Task: estimate the r²SCAN result for CsKSb3 [Fmmm, No. 69].
Answer: unit cell volume (40 atoms) 1790 Å³

Q: What does GGA-PBE give for CsRb [P4/mmm]?
A: The unit cell volume is 203.7 Å³ and the number of atoms in the cell is 2.

Q: What does rev-vdW-DF2 give for Mg3LuSc2 [P-3m1, No. 164] (remark: doubtful: the cell isn't fully relaxed)?
A: The unit cell volume is 143.6 Å³ and the number of atoms in the cell is 6.

Q: What does r²SCAN give for cubic perovskite SrFeO3 [Pm-3m]?
A: The unit cell volume (5 atoms) is 56.32 Å³ and the volume per atom is 11.26 Å³.

Q: What does PBE+U give for Sr2GdSbO6 [Fm-3m, No. 225]?
A: The unit cell volume is 606.0 Å³ and the number of formula units Z is 4.

Q: What does GGA-PBEsol give for HfV2NiSi2 [R-3m, No. 166]?
A: The unit cell volume (hexagonal axes, 18 atoms) is 289.7 Å³.

Q: What does r²SCAN give for Sr2OClF [C2/m, No. 12]?
A: The unit cell volume is 444.8 Å³ and the number of formula units Z is 4.

Q: What does HSE give for rutile FeF2 [P42/mnm, No. 136]?
A: The unit cell volume (6 atoms) is 73.86 Å³.

Task: estimate the LDA result for SiSn [Pmma, No. 51].
Answer: unit cell volume 104.6 Å³ and number of formula units Z 2

Q: What does r2SCAN+rVV10 give for InAuNiSn [C2/m]?
A: The unit cell volume (Z = 4) is 308.4 Å³.

Q: What does r²SCAN give for Ca3MgZn [Cmcm]?
A: The unit cell volume (20 atoms) is 613.4 Å³.

Task: estimate the MACE-MPA-0 (machine-learned potential) result for Tl2BaPtO4 [I-4m2, No. 119].
Answer: unit cell volume 303.0 Å³ and number of formula units Z 2

Task: estimate the GGA-PBEsol result for Rb2SrZn2S4 [C2/m].
Answer: unit cell volume 463.2 Å³ and number of formula units Z 2

Task: estimate the HSE03 result for TiZnGa2 [P4/mmm, No. 123].
Answer: unit cell volume (Z = 1) 60.33 Å³ and volume per atom 15.08 Å³

Q: What does GGA-PBE give for Li2Pt [P63/mmc]?
A: The unit cell volume (Z = 2) is 83.81 Å³.

Task: estimate the PET-MAD-S 1.6 (machine-learned potential) result for CaPdAlGe [R3m].
Answer: unit cell volume (hexagonal axes, Z = 3) 249.1 Å³ and volume per atom 20.76 Å³

Q: What does r²SCAN give for CuAl3TeS4 [C2]?
A: The unit cell volume (36 atoms) is 786.2 Å³.

Task: estimate the PET-OMat-S+D3(BJ) (machine-learned potential) result for HfOSe [P4/nmm, No. 129].
Answer: unit cell volume 86.73 Å³, number of formula units Z 2 and volume per atom 14.45 Å³

Task: estimate the rev-vdW-DF2 result for wurtzite AlSb [P63mc, No. 186].
Answer: unit cell volume 119.4 Å³, number of atoms in the cell 4 and volume per atom 29.85 Å³

Task: estimate the r²SCAN result for RbBa2P5O15 [Pc, No. 7].
Answer: unit cell volume (46 atoms) 702.4 Å³

Task: estimate the r2SCAN+D3(BJ) result for Kr [Fm-3m, No. 225].
Answer: unit cell volume 185.3 Å³ and number of atoms in the cell 4

Task: estimate the r²SCAN result for AgAuIn2 [P-3m1, No. 164].
Answer: unit cell volume 90.44 Å³ and number of formula units Z 1

Task: estimate the r²SCAN result for TbCrO3 [Pnma, No. 62].
Answer: unit cell volume 219.6 Å³, number of atoms in the cell 20 and volume per atom 10.98 Å³

Q: What does GGA-PBEsol give for Mg3Zr4N7 [I4/mmm, No. 139]?
A: The unit cell volume (Z = 2) is 316.1 Å³.

Task: estimate the r²SCAN result for Al5P2Sb3 [Imm2, No. 44].
Answer: unit cell volume 510.4 Å³ and number of formula units Z 2

Q: What does GGA-PBEsol give for Mn2C [Pnnm, No. 58]?
A: The unit cell volume (Z = 2) is 55.75 Å³ and the volume per atom is 9.292 Å³.

Q: What does r²SCAN give for Au5CuSn6 [P-3m1, No. 164]?
A: The unit cell volume (12 atoms) is 266.4 Å³.

Task: estimate the OFR2 result for Hf2Mo [I4/mmm, No. 139].
Answer: unit cell volume 115.9 Å³ and number of atoms in the cell 6

Q: What does PET-OMat-S (machine-learned potential) give for Pb6S2SeTe3 [Pmmm]?
A: The unit cell volume is 383.9 Å³ and the number of formula units Z is 1.

Q: What does r²SCAN give for Ge [I4/mmm]?
A: The unit cell volume (4 atoms) is 82.16 Å³.

Task: estimate the r2SCAN+rVV10 result for C20H20Cl2N4PtS4 [P-1, No. 2].
Answer: unit cell volume (51 atoms) 594.1 Å³ and volume per atom 11.65 Å³

Task: estimate the PET-OMat-S (machine-learned potential) result for NaAg2TlCl6 [R3, No. 146].
Answer: unit cell volume (hexagonal axes) 780.9 Å³, number of formula units Z 3 and volume per atom 26.03 Å³